First-principles data

According to derived from Berry phases for the Born charges (r²SCAN), Mg2In3CrS8 (R-3m) has a mean Born dynamical charge on In of 3.30 e. According to r²SCAN+rVV10, Cs2Sc2Sb2S (I4/mmm) has a volume-normalized absorption cross section of a small nanosphere in water (400–700 nm) of 13 μm²/μm³ and a volume-normalized absorption cross section of a small nanosphere in water (700–1350 nm) of 4.1 μm²/μm³. At the DFT (r2SCAN) level, Ta4Ir5Sb5 (I-4) shows a calculated minimum direct energy gap of 1.58 eV and a calculated band gap with SOC of 1.12 eV. According to r²SCAN+rVV10, Cs5Am2S4ICl8 (Immm) has a convex hull distance ΔE_hull of 36 meV atom⁻¹, a cohesive energy (E_coh) of 3.60 eV per atom, a mass density of 4.18 g/cm^3 and an E_form (SOC) of -1.946 eV per atom. At the DFT (r2SCAN) level, Zr3Mn2Ni4 (P-1) shows a magnetization of 0.46 T and a degree of spin polarisation at the Fermi energy of -20 %. At the DFT (r2SCAN) level, TiFeSi (Amm2) shows a reflectivity (450 nm) of 50 %, a reflectivity (550 nm) of 52 %, a reflectivity (633 nm) of 54 % and a reflectivity (650 nm) of 54 %. According to DFT (r2SCAN), Ba3In3Ga2 (P63/mmc) has a V/N of 31.6 Å³/atom. At the r²SCAN+rVV10 level, C14H18O3 (P1) shows an elastic stiffness constant C45 of 0.3 GPa, an elastic stiffness constant C46 of -0.8 GPa and an elastic stiffness constant C56 of 2.6 GPa. According to SOGGA11, Rb2Mn3S4 (Ibam) (remark: not the ground state) has a largest local spin magnetic moment μ_spin of 4.323 μ_B. According to r²SCAN+U, NaFeV2O7 (C2) has a paramagnetic Curie temperature θp of -34 K. According to r²SCAN+U, Ba3CaMo2O9 (C2) has an electron DOS effective mass of 4.5 m_0, a NC (300 K) of 2.4e+20 cm^-3, an energy distance to the next-lowest conduction band with the same spin orientation of 0.33 eV, a hole effective mass mp* of 3.5 m_0, a m*_DOS,h of 3.0 m_0 and an effective DOS Nv (T = 300 K) of 1.3e+20 cm^-3. At the DFT-LDA level, Hf2Mo2SSe5Te2 (Pm) (remark: doubtful: it includes the strain energy of another functional's geometry) shows a mixing energy relative to Mo4SSe5Te2 and Hf4SSe5Te2 in the Pm structure of 42.75 meV atom⁻¹. At the DFT (r2SCAN) level, La3ScGa2 (Ibam) shows a formation energy from the elements of -0.47 eV per atom. According to DFT (r2SCAN), Mg3Pt (P63cm) has an elastic stiffness constant C11 of 121 GPa, an elastic stiffness constant C12 of 57.3 GPa, an elastic stiffness constant C13 of 51.5 GPa, an elastic stiffness constant C33 of 119 GPa and an elastic stiffness constant C44 of 22.2 GPa. At the hybrid DFT (HSE06) level, the (31-1) surface of Co2(OH)3Cl (C2/m) (ending in OHCl over 2 Co, from the bulk band edges) shows a surface ionization potential (IP) of 7.35 eV. According to DFT (r2SCAN), a SrAu3Ge(100) slab (P4/nmm) (outermost layer half a layer of Au, subsurface SrAuGe) has a work function of 4.09 eV. At the DFT (r2SCAN) level, a SiC(211) slab (Pa-3) shows a work function of 4.85 eV. Measurements on SiC (phase not stated) find a work function of 3.5 eV (effective Richardson value, thermionic emission). According to DFT (r2SCAN), FePt3 (Pmmm) has a calculated E_gap of 0.00 eV. At the DFT (r2SCAN) level, MnPdPt2 (P4/mmm) shows a magnetization M of 1.19 μB/atom. According to DFT (r2SCAN), W-site Re complexed with a W monovacancy in 2H-WSe2 (P6_3/mmc) (remark: at or just beyond a band edge in HSE06) has a (0/+) donor level above the valence band of -0.19 eV and a (3-/2-) triple acceptor level above the valence band of 1.26 eV. According to r²SCAN+rVV10, a-Sn27Si4.1Al2.7O66.2 (remark: a learned potential made the glass) has a Cahill-Pohl minimum thermal conductivity at room temperature of 1.0 W/m·K, a Cahill minimum lattice thermal conductivity κ_min at high temperature of 1.1 W/m·K, a longitudinal sound velocity of 5.33 km/s and a vT of 2.82 km/s. At the r²SCAN+rVV10 level, InSiS3 (P-31m) shows an elongation of the equilibrium crystal shape of 1, a Wulff shape flatness of 4.03, a percentage area of the main crystallographic form in the equilibrium habit of 62 %, a weighted surface energy of the Wulff shape of 0.30 J/m^2, a formation energy of a 5 nm nanoparticle of -0.666 eV per atom and a sphericity of the Wulff shape of 0.692. According to DFT (r2SCAN), Cu2InGaS4 (I-4) (absolute temperature 300 K) has an upper cut-off frequency enclosing 50% of the integrated spectral thermal conductivity κ(ω) for 100 nm grains of 49 1/cm and an upper cut-off frequency enclosing 90% of the integrated spectral thermal conductivity κ(ω) for 100 nm grains of 89 1/cm. At the DFT (r2SCAN) level, Ce2RhSi3 (P6/mmm) shows a silicon 3p occupation number per atom of 2.8 and a normalized first moment of the occupied Si 3p projected density of states about EF of -3.15 eV. According to DFT (r2SCAN), BeSnPSb (Cc) has a ⟨dNN⟩ (Sb site, 2-fold coordination) of 2.477 Å. According to r²SCAN+U+rVV10, Cs2MoCl6 (Fm-3m) has a convex hull distance ΔE_hull of 0.0 meV atom⁻¹ and a mass density of 3.60 g/cm^3. According to DFT (r2SCAN), TmAcNpO6 (P-31c) (remark: 4f levels left out) has a convex hull distance ΔE_hull of 0.0 meV atom⁻¹, a mass density of 8.22 g/cm^3 and a total magnetic moment μ_tot excluding 4f electrons of 1 μB per formula unit. At the r²SCAN with HSE06 band edges level, interstitial P in chalcopyrite MgGeP2 (under the most favorable growth conditions for the defect) shows a formation energy ΔEf with the Fermi level at the center of the bandgap of 2.51 eV. According to DFT (r2SCAN), CaYNb2O7 (Imma) has a convex hull distance ΔE_hull of 70 meV atom⁻¹, a cohesive energy (E_coh) of 6.78 eV per atom and a mass density of 5.10 g/cm^3. According to r²SCAN shifted to the HSE06 gap, Sr2GdOsO6 (P2_1/c) has a n(589 nm) at 62° from the a axis of 2.25, a n at 589 nm along the indicatrix axis 35° from the crystallographic c axis of 2.25 and an index of refraction at 32° to the b-axis for a wavelength of 589 nm of 2.33. According to DFT (r2SCAN), the (100) surface of CoSn3 (Cmce) (ending in 2 Sn over Co) has an average surface stress (fxx + fyy)/2 (positive in tension) of 0.2 N/m. According to r²SCAN+rVV10, Ba3Zn2As4 (C2/m) has an elastic stiffness constant C44 of 36.3 GPa, an elastic stiffness constant C55 of 30.9 GPa, an elastic stiffness constant C66 of 26.0 GPa, an elastic stiffness constant C15 of 5.4 GPa, an elastic stiffness constant C25 of 2.0 GPa and an elastic stiffness constant C35 of 4.3 GPa.